[DFT-PBEsol] LiCaCO3F (space group P-6m2): cell volume V = 90.19 Å³, number of formula units Z = 1